Simulation summary

CdAsP in #33; r2SCAN; net moment m per formula unit: 0.00 μB
HfAu2 in #139; BLYP; total spin moment: 0.00 μB per formula unit
As2S3 in #62; HSE06+D3; magnetic moment: 0.00 μB per formula unit
Ta2Ir5Si in #189; PBEsol; magnetic moment: 0.00 μB per formula unit
Ca3MgO4 in #217; r2SCAN; total spin moment: 0.00 μB per formula unit
Rb5TeCl3 in #129; r2SCAN+rVV10; net moment: 0.00 μB/formula unit
CeRhIn5 in #123; RPBE (remark: in its own antiferromagnetic order); magnetic moment: 0.00 μB per formula unit
FeCo2Rh in #12; BLYP (remark: another spin order may be lower); net moment per formula unit: 6.41 μB
SiN in #36; r2SCAN; magnetic moment: 0.00 μB/formula unit
TiAl3-type VPt3; SCAN (remark: in its own antiferromagnetic order); total spin moment: 0.00 μB/formula unit
Ba2FeTaO6 in #123; PBE (remark: other calculations of this phase find no net moment); magnetic moment per formula unit: 3.74 μB
KSr2TiTa3Ru8Sn4 in #123; r2SCAN+rVV10; magnetic moment per formula unit: 0.00 μB
spinel MgTi2O4; BEEF-vdW (remark: other calculations of this phase find no net moment); total magnetic moment per formula unit: 1.76 μB
BaCaLuHO3 in #62; r2SCAN; magnetic moment per formula unit: 0.00 μB
MnCuCd2 in #123; PBEsol (remark: another spin order may be lower); magnetic moment per formula unit: 3.41 μB
CsMgAs in P213; r2SCAN+rVV10; magnetic moment: 0.00 μB per formula unit
LuHfTaO6 in C2/c; PBE; net magnetic moment: 0.00 μB per formula unit
Sc2MnIr5B2 in #127; r2SCAN; net moment per formula unit: 0.00 μB
CeNi2P2 in #139; r2SCAN; total spin moment per formula unit: 0.00 μB
sillenite PbBi12O20; r2SCAN; net moment per formula unit: 0.00 μB
Ag2Ga2Te3Se in #5; r2SCAN+rVV10; magnetic moment: 0.00 μB/formula unit
α′-NaV2O5; PBEsol (remark: in its own antiferromagnetic order); net magnetic moment: 0.00 μB per formula unit
LiZr2Pb in Fm-3m; r2SCAN; magnetic moment per formula unit: 0.00 μB
Sc2MnFeAu8 in #139; r2SCAN+rVV10 (remark: another spin order may be lower); net magnetic moment: 7.71 μB/formula unit